First-principles data

[r²SCAN] LaCa2Sr6 (P-1): closest Ca–La contact distance = 4.04 Å, shortest Sr–Sr distance = 4.04 Å, closest Sr–Ca contact distance = 4.05 Å, closest Sr–La contact distance = 4.05 Å
[r2SCAN+rVV10] AgNaRb2Se2 (Ibam): closest Ag–Se contact distance = 2.81 Å, closest Na–Se contact distance = 2.88 Å, closest Rb–Se contact distance = 3.41 Å
[r²SCAN] Fe2CeSiC (Cmcm): closest Fe–C contact distance = 1.86 Å, closest Fe–Si contact distance = 2.41 Å, closest Ce–C contact distance = 2.61 Å
[r²SCAN] AlCu5Pt6 (Cmmm): closest Pt–Al contact distance = 2.59 Å, closest Pt–Cu contact distance = 2.59 Å
[r²SCAN] GaPtU (P-62m): closest Pt–Ga contact distance = 2.66 Å, closest U–Pt contact distance = 2.95 Å
[r²SCAN] Ir2Ta5Ti (P-4m2): closest Ti–Ta contact distance = 2.54 Å, shortest Ta–Ta distance = 2.56 Å, closest Ta–Ir contact distance = 2.84 Å
[r2SCAN+rVV10] C16H22O10Pb2 (P-1): closest H–O contact distance = 0.99 Å, closest H–C contact distance = 1.09 Å, closest C–O contact distance = 1.25 Å, shortest C–C distance = 1.39 Å, closest Pb–O contact distance = 2.38 Å
[r2SCAN+U+rVV10] PuCuH2Cl8 (P-1): closest H–Cl contact distance = 1.30 Å, closest Cu–Cl contact distance = 2.31 Å, closest Pu–Cl contact distance = 2.55 Å
[r2SCAN+rVV10] Ba3HoInS6 (R-3c): closest In–S contact distance = 2.63 Å, closest Ho–S contact distance = 2.75 Å, closest Ba–S contact distance = 3.16 Å
[r²SCAN] ZnRh4Zr2Mg (R-3m): closest Zr–Rh contact distance = 2.69 Å, closest Rh–Zn contact distance = 2.73 Å, closest Mg–Rh contact distance = 2.74 Å
[r²SCAN] SnGa3In3 (R-3): shortest Ga–Ga distance = 2.71 Å, closest In–Ga contact distance = 2.90 Å, closest Ga–Sn contact distance = 2.94 Å
[r²SCAN] Sr2Ni3CuP4 (P-4m2): closest Ni–P contact distance = 2.29 Å, closest Cu–P contact distance = 2.39 Å, closest Sr–P contact distance = 3.10 Å
[r²SCAN] Ni5Co (Amm2): shortest Co–Co distance = 2.45 Å, shortest Ni–Ni distance = 2.45 Å
[r2SCAN+U+rVV10] W2OF8 (P1): closest W–F contact distance = 1.83 Å, closest W–O contact distance = 1.86 Å
[r²SCAN] RuMoHf2 (P4/mmm): closest Hf–Ru contact distance = 2.81 Å, closest Hf–Mo contact distance = 2.85 Å
[r²SCAN] KCeBe2H8 (R-3m): closest Be–H contact distance = 1.41 Å, closest Ce–H contact distance = 2.32 Å, closest K–H contact distance = 2.84 Å